{"formula": "Yb2Ni12P7", "sg": "P-6", "xc": "DFT (r2SCAN)", "interband ε2 (3 eV)": 9.4, "interband ε2 (5 eV)": 7.2}
{"formula": "Co4Rh2O9", "sg": "P-3c1", "case": "temperature: 300", "xc": "Boltzmann equation in the hybrid HSE06", "mean lattice thermal conductivity at 300 K by the Boltzmann equation in HSE06 [W/(m K)]": 61.29, "lattice thermal conductivity in HSE06 at 300 K in the worst direction [W/(m K)]": 60.7, "ratio of the best direction's lattice thermal conductivity to the worst's at 300 K by the Boltzmann equation in HSE06": 1.02, "mean width of the phonons, as a share of their frequency, at 300 K by the Boltzmann equation in HSE06 [%]": 0.33, "share of the lattice thermal conductivity that is tunnelling between modes at 300 K by the Boltzmann equation in HSE06 [%]": 0.54}
{"formula": "Li2Cd2O3", "sg": "C2/m", "xc": "DFT (r2SCAN)", "energy above hull [meV/atom]": 55, "cohesive energy [eV/atom]": 3.49, "density [g/cm³]": 5.77}
{"formula": "Mg2Sc3Pd4", "case": "thin (0001)-oriented layer, ~9 Å thick, indexed on the ordered crystal's axes, outermost Sc replaced by Hf", "xc": "DFT-PBEsol", "work function [eV]": 3.06}
{"formula": "BaRh5As3", "sg": "No. 63", "xc": "DFT (r2SCAN)", "field gradient Vzz (Ba) [×10²¹ V/m²]": 6.21, "field gradient's asymmetry (Ba)": 0.40, "quadrupole coupling size (Ba) [MHz]": 35.4, "highest NQR line (Ba) [MHz]": 18.2}
{"formula": "La2Co15Ni2", "sg": "No. 166", "xc": "DFT (r2SCAN)", "magnetic moment [μB/atom]": 1.37}
{"formula": "InGa2As3", "sg": "No. 9", "case": "Si(Ga), 4a site (0.0, 0.42, -0.0), most favorable growth conditions for the defect", "xc": "r2SCAN+rVV10 with HSE06 band edges", "formation energy with Fermi level at valence band top (charge +1) [eV]": -0.33, "formation energy with Fermi level at valence band top (charge 0) [eV]": 0.67}
{"formula": "SrLaGa3O7", "sg": "No. 35", "xc": "DFT (r2SCAN)", "remark": "signs depend on the cell's orientation", "second-harmonic coefficient (d32) [pm/V]": 0.18, "second-harmonic coefficient (d31) [pm/V]": -0.05, "second-harmonic coefficient (d33) [pm/V]": -0.02}
{"formula": "Al2V4O13", "sg": "No. 12", "xc": "DFT (r2SCAN)", "mean surface energy of the equilibrium shape [J/m²]": 0.60, "share of the equilibrium shape on its main form of face [%]": 50, "flatness of the equilibrium shape": 1.7, "formation energy of a 5 nm particle [eV per atom]": -2.620}
{"formula": "Sr2IrAgC", "sg": "No. 123", "xc": "DFT (r2SCAN)", "remark": "metallic, and in good metals electrons carry most of the heat", "bulk over shear modulus": 1.95, "longitudinal sound speed [km/s]": 4.12, "transverse sound speed [km/s]": 2.28, "mean sound speed [km/s]": 2.54, "Debye temperature [K]": 264, "minimum lattice thermal conductivity [W/(m K)]": 0.59}
{"formula": "Pd5Pt", "sg": "P-62m", "xc": "EAM (force field)", "shear modulus (Hill average) [GPa]": 56.30, "Young's modulus (Hill average) [GPa]": 153.8, "elastic constant C11 [GPa]": 293.3, "elastic constant C12 [GPa]": 170.1, "elastic constant C13 [GPa]": 127.0, "elastic constant C33 [GPa]": 294.8}
{"formula": "Mo3S4", "sg": "No. 2", "xc": "DFT (r2SCAN)", "log moment slope with log volume": 4.48, "hydrostatic bulk modulus [GPa]": 125}
{"formula": "MgMn5O7F", "sg": "R3m", "xc": "r2SCAN+U and HSE06", "highest polar longitudinal frequency [cm-1]": 663}
{"formula": "LiNd2HO3", "sg": "No. 71", "case": "at a temperature of 300 K", "xc": "DFT (r2SCAN)", "frequency below which heat is carried (50%) [cm-1]": 65, "frequency below which heat is carried (90%) [cm-1]": 388}
{"formula": "Hf3SnCN", "sg": "No. 164", "xc": "DFT (r2SCAN)", "computed band gap [eV]": 0.00}
{"formula": "Ca3Al3Si2NbO14", "sg": "No. 150", "xc": "DFT-PBEsol", "volume [Å³/atom]": 11.8}